formula	space group	case	method	remark	result
Ir₅Pd	P-3m1	Pt at the Pd position, 25% Pt-doped	DFT-LDA	-	D(E) averaged from about 0.4 eV below to about 0.4 eV above E_F 1.043 states/eV per atom
Sc₄Bi₃Se	Pm-3m	Immm atomic arrangement with 50% mixed pairs	DFT (r2SCAN)	-	D(E) averaged from about 0.4 eV below to about 0.4 eV above E_F 0.393 states/eV per atom; total-energy difference E − E(ordered Cmmm) 12.89 meV/atom
L12 Fe₃Ge	-	Re at the Fe position, 8.33% Re-doped	DFT (r2SCAN)	-	D(E) averaged from about 0.4 eV below to about 0.4 eV above E_F 0.431 states/eV per atom; spin polarization around the Fermi energy -18.36 %; total spin magnetic moment of the cell 29.33 μB; max. atomic spin moment m_s 2.792 μB
Ti₂Ag	I4/mmm	Si at the Ti position, 1 of 18 replaced	DFT (PBEsol)	-	D(E) averaged from about 0.4 eV below to about 0.4 eV above E_F 0.807 states/eV per atom
ThIr2Ge2	P4/nmm	neutral Th vacancy, 40-atom cell	r²SCAN+SOC	-	D(E) averaged from about 0.4 eV below to about 0.4 eV above E_F 0.449 states/eV per atom
Sc₄O	Pm-3m	-	DFT (r2SCAN)	-	D(E) averaged from about 0.4 eV below to about 0.4 eV above E_F 1.383 states/eV per atom
TiNb₃C₂P₂	P3m1	Bi at the P position (next to 3 Nb and 3 Ti), 1 of 8 replaced	hybrid DFT (HSE06)	-	D(E) averaged from about 0.4 eV below to about 0.4 eV above E_F 0.235 states/eV per atom
ScCoIr₂B₂	Cccm	(010) biaxial strain, ε = +2%	BLYP	-	D(E) averaged from about 0.4 eV below to about 0.4 eV above E_F 0.478 states/eV per atom
MoPd₅Te	P4/mmm	-	TM	-	D(E) averaged from about 0.4 eV below to about 0.4 eV above E_F 0.933 states/eV per atom
TiZnIn₂	P4/mmm	Au at the Zn position, 1 of 8 replaced	hybrid DFT (HSE06)	-	D(E) averaged from about 0.4 eV below to about 0.4 eV above E_F 0.282 states/eV per atom
La5Ga2Sn	I4/mcm	-	DFT-LDA	-	D(E) averaged from about 0.4 eV below to about 0.4 eV above E_F 1.188 states/eV per atom
Pt9Cu2In	P4/mmm	neutral Pt vacancy (site 3 of 4), 24-atom cell	DFT (r2SCAN)	-	D(E) averaged from about 0.4 eV below to about 0.4 eV above E_F 0.814 states/eV per atom
La₂ZnCdSi₂	Pc	2/2 SL	DFT (PBEsol)	-	D(E) averaged from about 0.4 eV below to about 0.4 eV above E_F 0.632 states/eV per atom
ZrIBr₂	Cmcm	neutral He at an interstitial site, supercell size: 32 atoms	HSE06+D3(BJ)	doubtful: the cells may differ in a second way, such as a distortion that only some of them made, so their differences needn't come from the stated change	D(E) averaged from about 0.4 eV below to about 0.4 eV above E_F 0.109 states/eV per atom
CsCl-type RuSi	Pm-3m	Ti substituting for Si, 1 in 16	r²SCAN+SOC	-	D(E) averaged from about 0.4 eV below to about 0.4 eV above E_F 0.149 states/eV per atom
SnGe₁₂C₃	Pm	-	DFT (r2SCAN)	-	D(E) averaged from about 0.4 eV below to about 0.4 eV above E_F 0.117 states/eV per atom
AuAg	Pmma	-	hybrid DFT (HSE06)	-	D(E) averaged from about 0.4 eV below to about 0.4 eV above E_F 0.212 states/eV per atom
Y₂Pd₉Te	P4/mmm	Bi at the Y position, 1 of 4 replaced	hybrid DFT (HSE06)	-	D(E) averaged from about 0.4 eV below to about 0.4 eV above E_F 0.338 states/eV per atom
Pt₂NiCu₂Al₇	Cm	-	hybrid DFT (HSE06)	-	D(E) averaged from about 0.4 eV below to about 0.4 eV above E_F 0.357 states/eV per atom
CuAuAg₇	P312	-	HISS	-	D(E) averaged from about 0.4 eV below to about 0.4 eV above E_F 0.207 states/eV per atom
ZrNiGa	P-62m	-	r²SCAN+SOC	-	D(E) averaged from about 0.4 eV below to about 0.4 eV above E_F 0.434 states/eV per atom
Ti₂Mo₈Ge₃Si₃	P1	neutral Ge vacancy defect (next to 2 Ge and 8 Mo), supercell size: 32 atoms	DFT (r2SCAN)	-	D(E) averaged from about 0.4 eV below to about 0.4 eV above E_F 0.534 states/eV per atom
Li₃PrSb₂	P-3m1	neutral Li vacancy defect (12-fold site), supercell size: 36 atoms	hybrid DFT (HSE06)	doubtful: the run may have ended in a false, metastable or unconverged electronic or spin state	D(E) averaged from about 0.4 eV below to about 0.4 eV above E_F 0.495 states/eV per atom; spin polarization around the Fermi energy 67.72 %; total spin magnetic moment of the cell 12.03 μB; max. atomic spin moment m_s 2.227 μB
TaIrP	Pnma	-	MS-PBEl	-	D(E) averaged from about 0.4 eV below to about 0.4 eV above E_F 0.637 states/eV per atom